{"formula": "2H-silver aluminium oxide", "xc": "HSE06", "computed electronic band gap [eV]": 2.84, "expt.": "AgAlO2 (β, cristobalite type): band gap 2.83 eV"}
{"formula": "Ag2TaAsO6", "sg": "P-1", "xc": "evGW0@PBEsol", "computed electronic band gap [eV]": 3.52}